DFT results

Formula	Space group	Functional	Total spin moment per formula unit [μB]
RbK4I4Br	I4/m	r²SCAN+rVV10	0.00
In2GeSe	I-42d, tetragonal	HSE06+D3	0.00